Calculated properties

| compound | space group | method | result |
|---|---|---|---|
| B2 AlIr | Pm-3m | PBE | unit cell volume 27.29 Å³; number of formula units Z 1 |
| Ru2SrGeAs | Cm | PET-OMAD-S (machine-learned potential) | unit cell volume (Z = 6) 562.7 Å³ |
| Ti2Sc2LiN5 | P-1 | HSE06 | unit cell volume (20 atoms) 204.0 Å³ |
| TaV2C | P4/nmm | r2SCAN | unit cell volume 100.7 Å³; number of atoms in the cell 8; volume per atom 12.59 Å³ |
| K4CaPu3O8 | R-3m | r2SCAN | unit cell volume (hexagonal axes, 48 atoms) 810.2 Å³; volume per atom 16.88 Å³ |
| LiO | P42/mnm | HSE06 | unit cell volume 77.59 Å³; number of atoms in the cell 8; volume per atom 9.699 Å³ |
| ScI2 | P-3m1 | r²SCAN+rVV10 | unit cell volume (Z = 1) 99.21 Å³ |
| In3BP4 | P-43m | BLYP | unit cell volume (8 atoms) 189.1 Å³ |
| In2NAs | P3m1 | PET-MAD-S 1.6 (machine-learned potential) | unit cell volume (4 atoms) 85.73 Å³ |
| CsCl-type CdSr | - | r2SCAN | unit cell volume 66.00 Å³; number of formula units Z 1 |
| Ag3Ba2Se2S2 | I4/mmm | r2SCAN | unit cell volume (18 atoms) 453.6 Å³; volume per atom 25.20 Å³ |
| AlCuAg | P3m1 | PBEsol | unit cell volume (Z = 1) 43.61 Å³; volume per atom 14.54 Å³ |